Computed values

Crystal; Space group; Method; Result
tetragonal Au₅Cu; P4/mmm; r2SCAN+SOC; "unit cell volume (6 atoms) 98.32 Å³; volume per atom 16.39 Å³"
monoclinic Cd₃I₂O₁₂Pb₂Se₄; P2/c; r2SCAN; "unit cell volume 896.5 Å³; number of formula units Z 2"